Simulation summary

Cs4Mn3Cl10 (space group I4/mmm) | r2SCAN+U+rVV10 | vibrational entropy at 50 K: 110 J/(mol K) | vibrational entropy at 100 K: 289 J/(mol K) | vibrational entropy at 200 K: 541 J/(mol K) | vibrational entropy at 298 K: 700 J/(mol K) | vibrational entropy at 600 K: 991 J/(mol K) | vibrational entropy at 1000 K: 1205 J/(mol K)
NiPdZn6 (space group P4/mmm) | DFT (r2SCAN) | convex hull distance ΔE_hull: 35 meV per atom | E_coh: 2.45 eV atom⁻¹ | total density of states (TDOS) at EF: 0.31 per eV per atom | γ_bare: 5.92 mJ/(mol K²) | mass density: 8.75 g cm⁻³